NaSrAsS4 (Ama2) by HSE06, with r²SCAN's spin-orbit correction -> calculated energy gap of the cell's light-absorbing material 2.74 eV